{"formula": "MoFe5", "sg": "F-43m", "xc": "r²SCAN", "nearest-neighbour Fe–Fe distance [Å]": 2.36, "nearest-neighbour bond length d(Mo–Fe) [Å]": 2.78}
{"formula": "BiInTe2", "sg": "R3m", "xc": "r2SCAN+rVV10", "nearest-neighbour bond length d(Bi–Te) [Å]": 3.12, "nearest-neighbour bond length d(In–Te) [Å]": 3.24}
{"formula": "C9H5ClFNO2S", "sg": "P2_1/c", "xc": "r2SCAN+rVV10", "nearest-neighbour bond length d(C–H) [Å]": 1.08, "nearest-neighbour bond length d(C–N) [Å]": 1.31, "nearest-neighbour bond length d(C–F) [Å]": 1.34, "nearest-neighbour C–C distance [Å]": 1.37, "nearest-neighbour bond length d(O–S) [Å]": 1.43, "nearest-neighbour bond length d(S–Cl) [Å]": 2.07}
{"formula": "BaCu(SeO3)2", "sg": "Pmn2_1", "xc": "r2SCAN+U", "nearest-neighbour bond length d(Se–O) [Å]": 1.67, "nearest-neighbour bond length d(Cu–O) [Å]": 1.94, "nearest-neighbour bond length d(Ba–O) [Å]": 2.77}